Calculated properties

1. manganese cobalt germanide (MnCo5Ge3) [P63/mcm], (10-10) surface plane: RPBE C adsorption energy (RPBE) 2.26 eV